First-principles data

r²SCAN+rVV10 gives monoclinic CsCr3Te5 (cesium chromium telluride) (C2/m) a heat of formation of -0.6 eV/atom.